According to DFT (r2SCAN), orthorhombic Ba<sub>2</sub>SnSb<sub>2</sub> (Immm) has a cell volume V of 363.6 Å³ and a number of formula units Z of 2.
According to DFT (r2SCAN), trigonal ZnBe$_{2}$BaB$_{2}$O$_{6}$F$_{2}$ (No. 147) has a cell volume V (Z = 1) of 140.8 Å³.
At the SevenNet-l3i5 (machine-learned potential) level, tetragonal LuNbO<sub>4</sub> (P4/nbm) shows a cell volume V of 143.0 Å³ and a number of atoms in the cell of 12.
According to SevenNet-l3i5 (machine-learned potential), NbWRu6Si4 (I4/mmm) has a cell volume V (Z = 2) of 333.5 Å³.
At the DFT (r2SCAN) level, Cu2SiS2Te (Imm2) shows a cell volume V of 241.4 Å³ and a number of formula units Z of 2.
At the r2SCAN+U level, CrAmTeO6 (P-31c) shows a cell volume V (18 atoms) of 233.3 Å³.
According to r2SCAN+rVV10, monoclinic Sr<sub>2</sub>CaPbSe<sub>4</sub> (P2/m) has a cell volume V of 232.0 Å³, a number of formula units Z of 1 and a volume per atom of 29.00 Å³.
According to DFT (PBEsol), trigonal B<sub>5</sub>AlN<sub>4</sub>As<sub>2</sub> (P3m1) has a cell volume V of 109.1 Å³, a number of atoms in the cell of 12 and a volume per atom of 9.092 Å³.
According to PET-OMat-S+D3(BJ) (machine-learned potential), monoclinic Ga<sub>2</sub>AlP<sub>3</sub> (Cm) has a cell volume V of 484.8 Å³ and a number of atoms in the cell of 24.
At the PBE+D4 level, tetragonal RbNaBr<sub>2</sub> (P4/mmm) shows a cell volume V (4 atoms) of 144.0 Å³ and a volume per atom of 35.99 Å³.
According to DFT (r2SCAN), trigonal Ti<sub>2</sub>TaNbN<sub>4</sub> (P3m1) has a cell volume V of 100.6 Å³ and a number of formula units Z of 1.
According to HSEsol, trigonal Li<sub>5</sub>Te<sub>2</sub>Cl (P3m1) has a cell volume V of 177.4 Å³, a number of formula units Z of 1 and a volume per atom of 22.18 Å³.